Within a learned potential, harmonic, at constant volume, on a structure that the potential relaxed and DFT didn't, SrFe2O4 (Cmc21) is found to have a harmonic heat capacity at 298 K by a learned potential of 137.2 J/(mol K).
Within a learned potential, harmonic, at constant volume, on a structure that the potential relaxed and DFT didn't, ScNbRhH2 (#129) (element: H) is found to have a harmonic heat capacity at 298 K by a learned potential of 74.5 J/(mol K).
Within a learned potential, harmonic, at constant volume, on a structure that the potential relaxed and DFT didn't, LiCu2VO4 (#31) is found to have a harmonic heat capacity at 298 K by a learned potential of 156.0 J/(mol K).